Computed values

Crystal & Space group & Functional & Result \\
\hline
orthorhombic La4SSe5 & Immm & DFT (PBEsol) & conventional cell volume (20 atoms) 605.8 Å³; volume per atom 30.29 Å³ \\
monoclinic Ba2Ca2Au4As3P & Cm & GAM & conventional cell volume (24 atoms) 626.8 Å³ \\